When V2Te3 in C2/m is calculated with r²SCAN+rVV10, the computed least direct gap is 0.53 eV and the computed band gap with spin-orbit coupling is 0.28 eV.
We ran HSE06 hybrid DFT on ordered Rb0.25K0.5Li0.25Ge0.5Si0.5 in Pnma and found that its computed least direct gap is 2.06 eV and its computed band gap with spin-orbit coupling is 2.00 eV.
When AgYTe2 in P3m1 is calculated with HSE06 hybrid DFT, the computed least direct gap is 2.41 eV and the computed band gap with spin-orbit coupling is 1.43 eV.
When cristobalite-type BPO4 in I-4 is calculated with HSE06 hybrid DFT, the computed least direct gap is 9.70 eV.